Task: estimate the GGA-PBEsol result for LuAlO3 (R3c).
Answer: unit cell volume (hexagonal axes, Z = 6) 299.4 Å³

Q: What does r²SCAN give for Ag2InO2 (R-3m)?
A: The unit cell volume (hexagonal axes) is 213.8 Å³, the number of atoms in the cell is 15 and the volume per atom is 14.25 Å³.

Task: estimate the SevenNet-l3i5 (machine-learned potential) result for ordered Mg0.8Zn0.2S (R3m).
Answer: unit cell volume (hexagonal axes, 30 atoms) 676.3 Å³ and volume per atom 22.54 Å³

Task: estimate the PBE+D3(BJ) result for ZnSnS3 (R-3).
Answer: unit cell volume (hexagonal axes) 627.6 Å³ and number of formula units Z 6